Computed values

When Co11Fe7 (Cmmm) is calculated with DFT (r2SCAN), the calculated density is 8.49 g cm⁻³, the energy relative to competing phases is 46 meV/atom, the cohesive energy of the solid is 4.83 eV per atom and the electronic density of states at the Fermi level N(E_F) is 0.60 per eV per atom. We ran r2SCAN+U+rVV10 on SnWO4 (P213) and found that its calculated density is 6.43 g cm⁻³ and its energy relative to competing phases is 84 meV/atom.